1. Mg-Pd-Ga compound Mg2PdGa3 (space group P6_3/mmc): r2SCAN cell volume V 201.2 Å³, number of atoms in the cell 12, volume per atom 16.77 Å³
2. Ca-Pd-Al compound CaPdAl6 (space group P4/mmm): SG4 cell volume V 152.5 Å³, number of atoms in the cell 8
3. Gd3BO6 (space group Cmc2_1): PBE cell volume V 520.0 Å³, number of formula units Z 4
4. Sc-Au-Zn compound Sc3Au2Zn3 (space group P-62m): r2SCAN cell volume V (Z = 1) 150.7 Å³
5. mu-Fe6Nb7: PBEsol cell volume V (hexagonal axes) 550.5 Å³, number of atoms in the cell 39
6. GaB4As3PSb (space group P1): r2SCAN cell volume V 156.3 Å³, number of atoms in the cell 10
7. Ag-In-Bi compound AgIn6Bi (space group P4/mmm): HSE06 cell volume V (8 atoms) 209.4 Å³
8. TiTaGe2Si2 (space group F222): PBE cell volume V 368.5 Å³, number of formula units Z 4